First-principles data

| formula | space group | case | theory | remark | result |
|---|---|---|---|---|---|
| AuRb₆I₂Br₃ | C2/m, no. 12 | - | r2SCAN+rVV10 | - | electron density of states mass 2.2 m_e; effective density of conduction states at 300 K 8.3e+19 per cm³; distance to the next conduction band 0.35 eV; hole mass 5.7 m_e; hole density of states mass 7.7 m_e; effective density of valence states at 300 K 5.4e+20 per cm³ |
| Mn2FeSnO6 | P1 | - | r2SCAN+U | - | volume 11.1 Å³ per atom |
| KZrHP₂O₈ | P2/c, no. 13 | Cl_O, 4g site at (0.25, 0.29, 0.21) | HSE | - | transition level above valence band (+1/-1) 4.51 eV; transition level below conduction band (+1/-1) 1.67 eV |
| Pt₆PdRh₅ | Immm, no. 71 | - | r²SCAN | - | resistivity times mean free path along worst axis 7.08 ×10⁻¹⁶ Ω m²; spin polarisation of current -2 % |
| AgSO₄·H₂O | P1̄, no. 2 | - | r2SCAN shifted to the HSE06 gap | - | refractive index at long wavelengths 1.93; electronic permittivity 3.73; refractive index at 589 nm 2.37; birefringence at long wavelengths 0.294; birefringence at 589 nm 0.938; onset of direct absorption at 1 per μm 2.21 eV |
| scheelite-type potassium perrhenate | - | - | r²SCAN | - | elastic constant (C11) 40.4 GPa; elastic constant (C12) 18.5 GPa; elastic constant (C13) 17.5 GPa; elastic constant (C33) 41.4 GPa; elastic constant (C44) 15.8 GPa; elastic constant (C66) 16.4 GPa |
| Al₅Rh₂Sr | Immm, no. 71 | - | r²SCAN | - | unscreened plasma energy of free electrons 4.99 eV; least unscreened plasma energy over polarisations 4.20 eV; lowest plasmon 14.77 eV; plasmonic quality −ε1/ε2 at 633 nm 0.81; sunlight absorbed by an opaque piece 35 %; daylight through a 10 nm film 38 % |
| NiNa₄SeO₆ | C2, no. 5 | - | r2SCAN+U | - | hole mass (along b) 13 m_e; hole mass (along a) 14 m_e; hole mass (normal to the ab plane) 40 m_e |
| UKRb₂Te₄ | P2/m, no. 10 | - | r2SCAN+rVV10 | - | electron density of states mass 7.7 m_e; effective density of conduction states at 300 K 5.4e+20 per cm³; distance to the next conduction band of its spin 0.05 eV; hole mass 1.3 m_e; hole density of states mass 1.3 m_e; effective density of valence states at 300 K 3.5e+19 per cm³ |
| Cs₃As₂Cl₉ | P3̄m1, no. 164 | - | r2SCAN+rVV10 | - | electron density of states mass 1.8 m_e; effective density of conduction states at 300 K 5.9e+19 per cm³; distance to the next conduction band 0.09 eV; hole mass 1.1 m_e; hole density of states mass 1.4 m_e; effective density of valence states at 300 K 4.1e+19 per cm³ |
| Tl₆Si₂O₇ | P3̄, no. 147 | - | HSE | - | computed band gap 2.16 eV |
| CsAlVO(PO₄)₂·H₂O | P2₁/c, no. 14 | - | r2SCAN+U | - | electrons per atom (filled shells, H 1s) 0.3; band centre from the valence band top (filled shells, H 1s) -8.44 eV; electrons per atom (filled shells, P 3p) 1.1; band centre from the valence band top (filled shells, P 3p) -6.86 eV; electrons per atom (filled shells, O 2p) 5.0; band centre from the valence band top (filled shells, O 2p) -4.43 eV |
| tetradymite (Bi₂Te₂S) | R3̄m, no. 166 | Teᵢ | r2SCAN+rVV10 with HSE06 band edges | further charges may be stable | unpaired electrons (charge +4) 0.00; unpaired electrons (charge +1) 1; unpaired electrons (charge 0) 0.00 |
| Sn₄RhSr | Cmcm, no. 63 | - | r²SCAN | - | elastic constant (C11) 108 GPa; elastic constant (C12) 41.6 GPa; elastic constant (C13) 67.9 GPa; elastic constant (C22) 87.3 GPa; elastic constant (C23) 47.9 GPa; elastic constant (C33) 86.3 GPa |
| SrAu6Zn3 | P21/c | - | r²SCAN | - | electrons per atom (filled shells, Au 5d) 9.8; band centre from the Fermi level (filled shells, Au 5d) -4.66 eV; electrons per atom (filled shells, Zn 3d) 10; band centre from the Fermi level (filled shells, Zn 3d) -7.68 eV |
| Au₃KTe₂ | P3̄m1, no. 164 | - | r2SCAN+rVV10 shifted to the HSE06 gap | - | refractive index at long wavelengths 2.88; electronic permittivity 8.29; refractive index at 589 nm 3.58; birefringence at long wavelengths 0.045; birefringence at 589 nm 0.451; onset of direct absorption at 1 per μm 1.96 eV |
| Cu₅MgS₅Se | P3m1, no. 156 | - | r²SCAN | - | density of states within about 0.4 eV of the Fermi level 0.669 states/eV per atom |
| MgCa₃Ba | Pm3̄m, no. 221 | - | r²SCAN | - | electrons per atom (filled shells, Ba 5p) 6.0; band centre from the Fermi level (filled shells, Ba 5p) -14.40 eV |
| CaZnSnP2 | P63mc | - | r2SCAN+rVV10 | - | shear modulus 40 GPa; Young's modulus 99 GPa |
| ZnTi₆As₂ | P31m, no. 157 | neutral V_As, 54-atom cell, chemical potentials of the pure elements | r2SCAN+SOC | doubtful: it includes the strain energy of another functional's geometry | formation energy 4.61 eV |
| AlN | - | S migration by the vacancy mechanism, wurtzite, on N's site, paired with a vacancy of N, charge +2 | HSE | The guest and the vacancy have formal charges of one sign, so they may repel, and be kept together only by the definition; this method missed its lab check | migration barrier (within the (0 0 1) plane) 4.84 eV |
| Zr₅Ge₄ | P4₁2₁2, no. 92 | - | r²SCAN | - | mean phonon frequency (Zr) 169 cm-1; mean phonon frequency (Ge) 179 cm-1 |
| tantalum pentafluoride | C2/c, no. 15 | - | r2SCAN+rVV10 | - | electron mass (at 2° from c) 1.3 m_e; electron mass (at 2° from the normal to the bc plane) 26 m_e |
| WScYO₆ | P3̄1c, no. 163 | mobile holes (h⁺) | HSE06 with spin–orbit coupling | - | Seebeck coefficient at 600 K (doping 1e+18 per cm³) 855 μV/K; Seebeck coefficient at 600 K (doping 1e+19 per cm³) 657 μV/K; Seebeck coefficient at 600 K (doping 1e+20 per cm³) 458 μV/K; Seebeck coefficient at 600 K (doping 1e+21 per cm³) 260 μV/K |